## Ti2Co2SiGe (Pm), Pm order with 42% unlike pairs
r2SCAN+rVV10 results
remark: doubtful: it includes the strain energy of another functional's geometry
E − E(Pmc21 order, 25% unlike pairs): 0.034 meV atom⁻¹